Pt5Cu2Sn (P4/mmm, No. 123) | r2SCAN meta-GGA | magnetic moment per atom 0.00 μB per atom
Pt3Ni2 (P-1), spins ferromagnetic | vdW-DF2 | magnetic moment per atom 0.43 μB per atom
HfAu7 (Fm-3m) | r2SCAN meta-GGA | magnetic moment per atom 0.00 μB per atom
BiThTe (P4/nmm) | r2SCAN+rVV10 | magnetic moment per atom 0.00 μB per atom
KNa3Li4(O2)4 (P-3m1, No. 164) | r2SCAN meta-GGA | magnetic moment per atom 0.00 μB per atom
chalcopyrite MnGeAs2 | HSEsol (remark: in its own antiferromagnetic order) | magnetic moment per atom 0.00 μB per atom
C15 HfFe2 (Fd-3m, No. 227) | r2SCAN meta-GGA | magnetic moment per atom 1.23 μB per atom; vs expt.: saturation moment per atom = 0.973 μB (MgCu2 type)
Ti2Pt2Ag (P4/mbm, No. 127) | r2SCAN meta-GGA | magnetic moment per atom 0.08 μB per atom
Ce4CBr2Cl3 (C2/m) | r2SCAN+U | magnetic moment per atom 0.06 μB per atom
BaEuF4 (R-3m, No. 166) | r2SCAN meta-GGA (remark: the magnetic order is undecided) | magnetic moment per atom 1.17 μB per atom
Co12Ni10PtB6 (Fm-3m, No. 225) | r2SCAN meta-GGA | magnetic moment per atom 0.78 μB per atom
ordered In0.25Ga0.75Te (I422, No. 97) | r2SCAN+rVV10 | magnetic moment per atom 0.00 μB per atom